Simulation summary

monoclinic C16H36Ag2N4O5 in C2 / r2SCAN+rVV10 / E_above_hull 95 meV atom⁻¹ / E_coh per atom 4.25 eV per atom / crystallographic density Dx 1.80 g/cm3
ErCu2Ge2 in I4/mmm / r²SCAN / real part of the dielectric constant at a wavelength of 633 nm -1.9 / ε2 at 633 nm 16
monoclinic Ti2S3 (dititanium trisulfide) in Cc / r²SCAN / elastic stiffness C46 0.4 GPa
Nb2Ti2CN2 in Imm2, on the lattice of Nb2Mo2CN2 / r²SCAN / average nearest-neighbor distance 2.071 Å / mean distance between the Ti site and its first-shell neighbors 2.137 Å
monoclinic Sr6SeS5 in C2/m, v_Se center / r2SCAN+rVV10 with HSE06 band edges (remark: further charges may be stable) / spectral width of the emission at T = 300 K (e⁻ capture, initial q = +2) 0.39 eV
cooperite (platinous sulfide) / r²SCAN / Bader partial charge averaged over Pt sites 0.31 e / Bader partial charge averaged over S sites -0.31 e
glassy Sb0.57Se0.43 / r2SCAN+rVV10 (remark: a learned potential made the glass) / mass density ρm 5.59 g/cm3
orthorhombic PbGe3Sn2S2Se4 in Amm2 / r²SCAN / effective mass of electrons 0.25 m_0
Ti3C2N in Immm / r²SCAN / electron-phonon interaction constant λel-ph 0.38 / share of the total EPC constant due to the three lowest-frequency phonon branches 23 % / superconducting critical temperature Tc 0.53 K / Tc^aniso 0.57 K / superconducting transition temperature from the McMillan formula 0.62 K / Allen–Dynes Tc 0.62 K
orthorhombic W2MnB2 (tungsten manganese boride) in Immm / r²SCAN / electric field gradient Vzz at B -0.39 ×10²¹ V/m² / asymmetry parameter of the electric field gradient at B 0.28 / magnitude of e²qQ/h at the B site 0.382 MHz / maximum boron nuclear quadrupole resonance (NQR) frequency 0.193 MHz
hexagonal Ba2LiAuAs2 (barium lithium gold arsenide) in P-6m2 / SevenNet-0 (machine-learned potential) / lowest zone-center optical phonon frequency (negative if imaginary) 53.00 cm⁻¹
cubic LiZrIrSi (lithium zirconium iridium silicide) in F-43m / PBEsol / orientationally averaged effective hole mass (harmonic average) 0.674 m_0 / arithmetic mean of the Voigt and Reuss shear moduli 79.50 GPa / polycrystalline Young's modulus (Hill) 206.6 GPa / single-crystal elastic constant C11 244.2 GPa / single-crystal elastic constant C12 135.2 GPa
trigonal PdO2 (palladium(IV) oxide) in P-3m1 / rev-vdW-DF2 / calculated direct gap Eg,dir 1.339 eV
tetragonal Ba2LaPd intermetallic in P4/nmm / r²SCAN / magnetic moment per atom 0.0 μB/atom
PtS2/HfNI bilayer / r2SCAN+rVV10 with HSE06 band edges (remark: this method failed a lab check: barrier for holes) / valence band offset ΔEv (positive if lower in PtS2) 1.62 eV
NaAgH2S2 in Pm / GW (G0W0@PBEsol) / calculated direct gap Eg,dir 2.943 eV
TiV2Fe in Immm / r²SCAN / CIE 1976 lightness 83 / redness (a*) -1 / b* (CIELAB color) 3 / C*ab 3
TiNbMn2Ni4Sb4 in I-4 / r²SCAN / E_f -0.4 eV per atom
rhombohedral KTiS2 (potassium titanium sulfide) in R3m / r²SCAN / occupation n_3p per K atom 6.0 / occupied K 3p band center relative to the Fermi level -15.39 eV / occupation n_3d per Ti atom 2.6 / occupied Ti 3d band center relative to the Fermi level -2.93 eV / occupation n_3p per S atom 4.9 / occupied S 3p band center relative to the Fermi level -3.89 eV
orthorhombic AgIrF7 (silver iridium fluoride) in Pnma / r2SCAN shifted to the HSE06 gap / RI (long-wavelength limit) 2.25 / ε∞ 5.05 / birefringence Δn at long wavelengths 0.661 / birefringence value (Δn) at λ = 589 nm 4.861 / photon energy hν at the 1 per micron onset of direct absorption 1.57 eV
cubic antiperovskite Rb3OBr / HSE06 + spin-orbit coupling / intrinsic conductivity per unit relaxation time (σ/τ) at T = 900 K 0.00064 ×10¹⁸ per Ω m s
monoclinic SrRbSbS4 in P2_1/m / r2SCAN+rVV10 / hole effective mass along b 0.30 m_0 / mh at 7° to [100] 12 m_0 / hole effective mass mh* at 7° from the (001) normal 28 m_0
orthorhombic Y4Rh3Zn intermetallic in Pmmm / r²SCAN / σ_abs/V for a small spherical nanoparticle in water at λ = 400–700 nm 24 μm²/μm³ / σ_abs/V for a small spherical nanoparticle in water at λ = 700–1350 nm 5.6 μm²/μm³
cubic Ni2InO4 (nickel indium oxide) in Fd-3m / r2SCAN+U / interband part of Im ε(ω) at a photon energy of 0.5 eV 23 / interband part of Im ε(ω) at a photon energy of 0.75 eV 8.1 / interband part of Im ε(ω) at a photon energy of 1 eV 2.8 / interband part of Im ε(ω) at a photon energy of 1.25 eV 0.72 / interband part of Im ε(ω) at a photon energy of 1.5 eV 2.6 / interband part of Im ε(ω) at a photon energy of 2 eV 0.95
Ga5P3Te3 in Pmm2 / r²SCAN / magnetic moment per atom 0.0 μB/atom
tetragonal La2ScPt4Ge3 (lanthanum scandium platinum germanide) in P-4m2 / r²SCAN / interband part of Im ε(ω) at a photon energy of 0.5 eV 56 / interband part of Im ε(ω) at a photon energy of 0.75 eV 41 / interband part of Im ε(ω) at a photon energy of 1 eV 24 / interband part of Im ε(ω) at a photon energy of 1.25 eV 19 / interband part of Im ε(ω) at a photon energy of 1.5 eV 14 / interband part of Im ε(ω) at a photon energy of 2 eV 12
cubic LaScAgGa intermetallic in F-43m / r²SCAN / CIE 1976 lightness 72 / redness (a*) 6 / b* (CIELAB color) -5 / C*ab 8
monoclinic Ca2Ag3TaO6 (calcium silver tantalum oxide) in C2/m, electrons / r2SCAN + spin-orbit coupling / maximum power factor per unit relaxation time (PF/τ) at 300 K 4.3 ×10¹⁰ W/(m K² s) / maximum power factor per unit relaxation time (PF/τ) at 600 K 12 ×10¹⁰ W/(m K² s) / maximum power factor per unit relaxation time (PF/τ) at 900 K 22 ×10¹⁰ W/(m K² s)
orthorhombic WSe3 (tungsten triselenide) in P2_12_12_1 / r2SCAN+rVV10 / E_f -0.4 eV per atom
TlTiSnCl6 in C2/c / r2SCAN+U+rVV10 / cell volume per atom 29 Å^3/atom
orthorhombic Cu3VO6 (copper vanadium oxide) in Cmc2_1 / r2SCAN+U (remark: not an altermagnet) / transport spin polarization for the optimal current direction 0.00 % / maximum altermagnetic spin splitting 0.00 eV / mean altermagnetic spin-splitting energy ⟨ΔE⟩ 0.000 eV
monoclinic Ca4AsBr5 in C2/m / HSE06 / calculated bandgap energy 2.7 eV